Calculated properties

When Y2Mn6Fe11 (R-3m) is calculated with PBE (remark: another spin order may be lower), the total magnetic moment per formula unit is 19.9 μB.
When strontium pyroniobate (Ima2) is calculated with r2SCAN, the net magnetic moment per formula unit is 0.00 μB.
We ran r2SCAN on Hf2TiN3 (P-3m1) and found that its net moment per formula unit is 0.00 μB.
We ran HSE06 on TaV2MoO6 (R3) (remark: doubtful: the cells may differ in a second way, such as a distortion that only some of them made, so their differences needn't come from the stated change; other calculations of this phase find no net moment) and found that its net magnetic moment is 3.0 μB/formula unit.
We ran r2SCAN on Y4MnTe7 (Cm) and found that its net moment is 0.00 μB per formula unit.
We ran r²SCAN+rVV10 on RbPbF3 (R3c) and found that its total magnetic moment is 0.00 μB/formula unit.
We ran WC on HfCr4In3 (P4/mmm) (remark: another spin order may be lower) and found that its magnetic moment per formula unit is 10.04 μB.
When PbTi2O5 (Pbam) is calculated with r2SCAN, the net moment is 0.00 μB/formula unit.
We ran PBEsol on CaAlSi (C2/m) and found that its net moment per formula unit is 0.00 μB.
When CuMn2O3 (Immm) is calculated with r2SCAN, the total magnetic moment is 0.00 μB per formula unit.
When MnFeZn4 (P4/mmm) is calculated with HSEsol, the net magnetic moment is 6.87 μB per formula unit.
We ran r2SCAN on Ag2MnSiO4 (Pmn2_1) (remark: other calculations of this phase find no net moment) and found that its net moment is 5.00 μB/formula unit.
We ran MGGAC on MnAl2B2 (P4/mbm) (remark: another spin order may be lower) and found that its net magnetic moment is 2.18 μB/formula unit.
When Ga8SbAs7 (Pmm2) is calculated with r2SCAN, the magnetic moment per formula unit is 0.00 μB.
When MnMgC2O6 (R-3) is calculated with PBEsol (remark: other calculations of this phase find no net moment), the net magnetic moment is 5.0 μB/formula unit.
When HgTcF5 (C2/c) is calculated with r2SCAN, the magnetic moment is 0.00 μB/formula unit.